Simulation summary

Crystal  Symmetry  Theory  Unscreened free-electron (Drude) plasma energy [eV]  Minimum unscreened ħω_p over polarizations [eV]  Lowest plasmon excitation energy [eV]  −ε′/ε″ (633 nm)  Solar absorptance αs (opaque) [%]  Visible transmittance T_vis at a film thickness of 10 nm [%]
orthorhombic InAgNi  Cmcm, orthorhombic  r2SCAN  6.31  5.62  11.43  0.13  37  31